Simulation summary

LDA gives Sr3ScRhO6 in No. 167 a conventional cell volume (hexagonal axes, 66 atoms) of 847.4 Å³.
PET-MAD-S 1.6 (machine-learned potential) gives Ba2MgAs2 in No. 36 a cell volume V of 654.8 Å³, a number of atoms in the cell of 20 and a volume per atom of 32.74 Å³.
SOGGA gives SnPb5S2Se4 in No. 12 a unit-cell volume of 640.9 Å³ and a number of formula units Z of 2.
r²SCAN predicts that Y3Ni3Ga8 in No. 8 has a volume of the conventional unit cell (Z = 2) of 481.0 Å³ and a volume per atom of 17.18 Å³.
PBEsol gives Fe6SnGe2Si3 in No. 156 a volume of the unit cell of 162.6 Å³, a number of atoms in the cell of 12 and a volume per atom of 13.55 Å³.
PBE predicts that AgZnN in P63/mmc has a conventional cell volume (6 atoms) of 84.30 Å³.
PBEsol gives Mg3AlHfTi3N8 in R-3m a cell volume (hexagonal axes) of 467.0 Å³, a number of atoms in the cell of 48 and a volume per atom of 9.730 Å³.
r²SCAN predicts that ErFe4B in No. 191 has a conventional cell volume of 154.7 Å³, a number of formula units Z of 2 and a volume per atom of 12.89 Å³.
MACE-MPA-0 (machine-learned potential) gives Zr4Au4AlGa3 in No. 215 a unit cell volume (12 atoms) of 252.5 Å³.
r2SCAN+U predicts that Fe2O3 in Cc has a cell volume V (Z = 4) of 303.2 Å³ and a volume per atom of 15.16 Å³.
r²SCAN predicts that SrIrIn3Ga in No. 51 has a volume of the unit cell (12 atoms) of 274.1 Å³ and a volume per atom of 22.84 Å³.
PET-OMAD-S (machine-learned potential) gives In2GaN3 in No. 156 a cell volume (Z = 1) of 84.84 Å³.
r2SCAN+rVV10 predicts that BaAuTeF in No. 11 has a unit cell volume of 192.2 Å³ and a number of atoms in the cell of 8.
HSE06 gives Cu3Pt in No. 221 a unit-cell volume of 51.28 Å³ and a number of atoms in the cell of 4.
PBEsol predicts that PdNiSi2 in No. 31 has a unit cell volume of 106.1 Å³ and a number of formula units Z of 2.
r²SCAN gives Nb4Cu3 in No. 191 a cell volume of 106.4 Å³ and a number of atoms in the cell of 7.
HSE06 predicts that BeSi4O9 in No. 5 has a unit cell volume (56 atoms) of 679.3 Å³.
r²SCAN gives ZnInHfN3 in No. 29 a unit cell volume (48 atoms) of 710.9 Å³.
PBEsol gives TiCo in No. 123 a conventional cell volume of 25.42 Å³, a number of atoms in the cell of 2 and a volume per atom of 12.71 Å³.
PBEsol gives Cu3SbSe4 in No. 215 a conventional cell volume of 159.4 Å³, a number of formula units Z of 1 and a volume per atom of 19.92 Å³.
HSE06 gives HgSnN2 in No. 122 a volume of the unit cell (Z = 4) of 254.6 Å³.
optB88-vdW gives Cd2PCl in No. 156 a unit cell volume of 113.6 Å³ and a number of atoms in the cell of 4.
r2SCAN+rVV10 gives LiSc2Al5 in No. 139 a unit-cell volume of 275.8 Å³, a number of formula units Z of 2 and a volume per atom of 17.24 Å³.
MACE-MPA-0 (machine-learned potential) gives Ta3WAs4 in Cc a conventional cell volume (Z = 4) of 549.8 Å³.